Calculated properties

Li2TlPdBr6 (No. 2)
functional: r2SCAN+rVV10 and PBEsol+U
high-frequency dielectric constant: 8.30
lattice contribution to the static dielectric constant: 5.14
real part of the refractive index: 2.88
birefringence: 0.797
normal-incidence reflectance below the band gap: 0.235
electronic dipole polarizability: 48.0 Å³ per formula unit